{"formula": "monoclinic SnBiP (tin bismuth phosphide)", "sg": "C2/m, #12", "case": "Sn-119 Mossbauer data", "xc": "r2SCAN+rVV10", "Sn IS vs. CaSnO₃ or SnO₂ [mm/s]": 2.70, "ΔEQ(Sn) [mm/s]": 0.56, "principal EFG component Vzz at the Sn site [×10²¹ V/m²]": -6.61, "quadrupole asymmetry parameter for tin": 0.38}
{"formula": "monoclinic C₂H₁₂Cl₆N₆Sn", "sg": "C2/c, #15", "case": "Sn-119 Mossbauer data", "xc": "r2SCAN+rVV10", "Sn IS vs. CaSnO₃ or SnO₂ [mm/s]": 0.65, "ΔEQ(Sn) [mm/s]": -0.04, "principal EFG component Vzz at the Sn site [×10²¹ V/m²]": 0.42, "quadrupole asymmetry parameter for tin": 0.64}